[r2SCAN+rVV10] Ag(111) [Fm-3m] grown on ZnS(111)A [F-43m] (remark: this method failed a lab check: work of separation): work of separation per unit area = 0.896 J m⁻²
[r2SCAN+rVV10] CuTe(001) [Pmmn] grown on KBr(110) [Fm-3m], lattice match 3 (remark: this method failed a lab check: work of separation): work of separation per unit area = 0.213 J m⁻²